DFT results

Q: What does r2SCAN give for CaMgAgAuGa [No. 20]?
A: The unit cell volume (Z = 4) is 427.0 Å³.

Task: estimate the r²SCAN+D3(BJ) result for orthorhombic BaCl2 [No. 62].
Answer: unit cell volume 349.5 Å³ and number of atoms in the cell 12